Simulation summary

formula; symmetry; system; functional; remark; result
Ca2PdP2; C2/m; -; r²SCAN; -; "CIELAB lightness L* 66; redness (a*) 1; b* value -3; C*ab 3"
AgCuO2; C2/m; -; HSE06 + spin-orbit coupling; -; "undoped Seebeck coefficient α at 600 K (scattering rate ∝ DOS) -271 μV/K; undoped Seebeck coefficient α at 900 K (scattering rate ∝ DOS) -216 μV/K"
TaTiZn4; No. 47; -; GGA-PBEsol; -; "N(E) within ~0.2 eV of EF 0.638 states/eV per atom; Hill shear modulus 90.86 GPa; Hill-averaged Young's modulus 224.3 GPa; direction-averaged ωp 3.225 eV; (ρλ)_avg over directions 15.53 10⁻¹⁶ Ω m²; isotropic Poisson ratio (VRH) 0.234"
La3Mg3Pt2In; No. 189; -; r²SCAN; -; "La 5d PDOS at EF (states/eV/La atom) 0.83; La 4f PDOS at EF (states/eV/La atom) 0.11; Pt 5d PDOS at EF (states/eV/Pt atom) 0.13; In 5s PDOS at EF (states/eV/In atom) 0.011; In 5p PDOS at EF (states/eV/In atom) 0.37"
Li2HfO3; No. 15; N-on-O substitution, Wyckoff position 4c at (0.25, 0.25, 0); r2SCAN with HSE06 band edges; further charges may be stable; "E(+/0) - E_VBM 1.55 eV; donor ionization energy (+/0) 4.47 eV; acceptor ionization energy (0/-) 2.12 eV; E_CBM - E(0/-) 3.90 eV"
CsAgP2O6; No. 14; -; r²SCAN; -; "energy above hull (E_hull) 0.0 meV atom⁻¹; atomisation energy per atom 4.82 eV per atom; density 4.02 g/cm^3"
KC3O5N4H; No. 2; -; r²SCAN; -; "K root mean square displacement (1D RMSD) at 0 K 0.066 Å; C root mean square displacement (1D RMSD) at 0 K 0.067 Å; O root mean square displacement (1D RMSD) at 0 K 0.078 Å; N root mean square displacement (1D RMSD) at 0 K 0.069 Å; H root mean square displacement (1D RMSD) at 0 K 0.148 Å"
RhGaGe; No. 46; -; r²SCAN; -; "shortest Rh–Ge bond length 2.59 Å; shortest Rh–Ga bond length 2.60 Å"